Computed values

Formula  Symmetry  System  Method  Remark  Result
Mg3ZnO4  Cm  lithium-for-zinc substitution (Li_Zn)  r2SCAN with HSE06 band edges  further charges may be stable  number of unpaired spins in charge state 0 1; number of unpaired spins in charge state -1 0.00
double perovskite Ba2CaTeO6  -  europium-for-calcium substitution (Eu_Ca)  r2SCAN with HSE06 band edges  further charges may be stable  number of unpaired spins in charge state +1 6; number of unpaired spins in charge state 0 7; number of unpaired spins in charge state -2 7
YSO  P2_1/c  nitrogen-for-oxygen substitution (N_O), atomic position 4e: 0.29, 0.07, 0.34  r2SCAN with HSE06 band edges  -  number of unpaired spins in charge state +3 0.00; number of unpaired spins in charge state +2 1; number of unpaired spins in charge state +1 0.00; number of unpaired spins in charge state 0 1; number of unpaired spins in charge state -1 0.00
Mg6GeO8  Fm-3m  antimony-for-germanium substitution (Sb_Ge)  r2SCAN with HSE06 band edges  -  number of unpaired spins in charge state +1 0.00; number of unpaired spins in charge state 0 1
diamond-cubic germanium  -  iodine on a lattice site (I_Ge)  r2SCAN with HSE06 band edges  further charges may be stable  number of unpaired spins in charge state +2 1; number of unpaired spins in charge state +1 0.00; number of unpaired spins in charge state 0 1; number of unpaired spins in charge state -2 1
Sr6TiO8  Fm-3m  Al on Ti's site  r2SCAN with HSE06 band edges  further charges may be stable  number of unpaired spins in charge state 0 1; number of unpaired spins in charge state -1 0.00
Sr3Al3Ge2SbO14  P321  lithium-for-strontium substitution (Li_Sr)  r2SCAN with HSE06 band edges  further charges may be stable  number of unpaired spins in charge state 0 1; number of unpaired spins in charge state -1 0.00
zinc thiogallate  P-42m  nitrogen-for-sulfur substitution (N_S)  r2SCAN with HSE06 band edges  -  number of unpaired spins in charge state +2 1; number of unpaired spins in charge state +1 0.00; number of unpaired spins in charge state 0 1; number of unpaired spins in charge state -1 0.00
Hf3O3N2  Cm  missing nitrogen atom (v_N), site 2a: 0.82 0 0.06  r2SCAN with HSE06 band edges  further charges may be stable  number of unpaired spins in charge state +3 0.00; number of unpaired spins in charge state +2 1; number of unpaired spins in charge state +1 0.00; number of unpaired spins in charge state 0 1
H-lanthanum borate  -  missing oxygen atom (v_O), atomic position 2e: 0.83, 0.25, 0.88  r2SCAN with HSE06 band edges  -  number of unpaired spins in charge state +2 0.00; number of unpaired spins in charge state 0 0.00; number of unpaired spins in charge state -1 1; number of unpaired spins in charge state -2 0.00
Cd4Te3Se  Pmm2  Mn on Cd's site, site 1a at 0 0 0  r2SCAN+rVV10 with HSE06 band edges  further charges may be stable  number of unpaired spins in charge state 0 5